| Formula | Symmetry | System | Theory | Remark | Result |
|---|---|---|---|---|---|
| triclinic K₂MoO₃S | P1̄ | S-site P, 1-in-4 replacement | PBEsol | doubtful: it relaxed to a cell whose proportions differ from the given one's by over 8% | energy of substitution 2.9 eV |
| orthorhombic Sc₄NTe₃ | Cmmm | - | r²SCAN | - | formation energy -1.3 eV atom⁻¹ |